ScPd₂Au (space group P4/mmm) | DFT (r2SCAN) | (ρλ)_max (worst transport axis) 40.9 ×10⁻¹⁶ Ω m²
Mg4AuZn3 (space group R-3m) | DFT (r2SCAN) | intraband plasma frequency 8.09 eV | Fermi-surface rms average of vF 12.4 ×10⁵ m/s | λ × ρ0 9.65 ×10⁻¹⁶ Ω m² | lowest free-carrier plasma energy 7.81 eV | maximum plasma frequency 8.22 eV | ρλ product along the best axis 9.30 ×10⁻¹⁶ Ω m²
SrCoOSe (space group P63mc) | r²SCAN and HSE06 | static relative permittivity 9
BeZnGe₂Sb₄ (space group I-42m) | DFT (r2SCAN) | cell volume per atom 27 Å³/atom
Ag3SbS4 (space group I-42m) | HSE06 + spin-orbit coupling | S_undoped(600 K) -629 μV K⁻¹ | S_undoped(900 K) -399 μV K⁻¹
gallogermanate iodide sodalite (Na₄Ga₃Ge₃O₁₂I) | hybrid DFT (HSE06) | computed smallest direct band-gap energy Eg,dir 4.27 eV | computed band gap with SOC 3.99 eV | computed smallest direct gap including spin–orbit coupling (SOC) 3.99 eV
MgPdAu₄(100) (space group C2/m) | DFT (r2SCAN) | surface formation energy 1.0 J/m²
CsNaZnTe₂ (space group C2/c) | r²SCAN+rVV10 | formation energy per atom -1.0 eV atom⁻¹
ZrTi₂Ni₂Pd₂As₄ (space group Pm) | DFT (r2SCAN) | principal component of the electric field gradient at the zirconium site -2.32 ×10²¹ V/m² | zirconium electric field gradient (EFG) asymmetry parameter 0.67 | unsigned quadrupole coupling constant (QCC) of Zr 9.86 MHz | highest nuclear quadrupole resonance frequency of zirconium 2.75 MHz
KAgReCl6 (space group P-31c) | r²SCAN+rVV10 | per-atom electron population of the occupied K(3p) states 6.0 | occupied K 3p band centre relative to the VBM -12.53 eV | per-atom electron population of the occupied Ag(4d) states 9.9 | occupied Ag 4d band centre relative to the VBM -1.66 eV | per-atom electron population of the occupied Re(5d) states 4.9 | occupied Re 5d band centre relative to the VBM -3.15 eV
Mg3NiO4 (space group Cmmm) | r²SCAN+U | second-order elastic constant C44 139 GPa | second-order elastic constant C55 114 GPa | second-order elastic constant C66 138 GPa
LaC₆N₉ (space group Cmcm) | DFT (r2SCAN) | Pugh's ductility index (B/G) 2.16 | longitudinal elastic wave velocity (vl) 4.53 km s⁻¹ | vt 2.42 km s⁻¹ | mean sound speed 2.70 km s⁻¹ | Debye temperature 326 K | amorphous limit of the lattice thermal conductivity 0.85 W m-1 K-1
Na₃YPa₂Te₆ (space group C2/m) | r²SCAN+rVV10 | average volume of sodium atoms by Bader partitioning 9.9 Å^3 | average volume of yttrium atoms by Bader partitioning 16.8 Å^3 | average volume of protactinium atoms by Bader partitioning 24.4 Å^3 | average volume of tellurium atoms by Bader partitioning 46.6 Å^3
CaCdAs (space group C2/m) | OFR2 | formation energy per atom -0.8 eV atom⁻¹
La₂O₂(O₂) (space group C2/m), p-type conduction | HSE06 + spin-orbit coupling | Seebeck coefficient (1e+18 cm⁻³ doping, 600 K) 783 μV K⁻¹ | Seebeck coefficient (1e+19 cm⁻³ doping, 600 K) 585 μV K⁻¹ | Seebeck coefficient (1e+20 cm⁻³ doping, 600 K) 389 μV K⁻¹ | Seebeck coefficient (1e+21 cm⁻³ doping, 600 K) 208 μV K⁻¹
MgS/ZnSe₀.₆₂₅Te₀.₃₇₅ heterojunction (substrate: GaAs(001)) | HSE06 + spin-orbit coupling | ΔEc (ZnSe₀.₆₂₅Te₀.₃₇₅ relative to MgS) -0.294 eV | ΔEv (MgS relative to ZnSe₀.₆₂₅Te₀.₃₇₅) -2.36 eV | computed Eg(MgS) 4.53 eV | computed Eg(ZnSe₀.₆₂₅Te₀.₃₇₅) 1.88 eV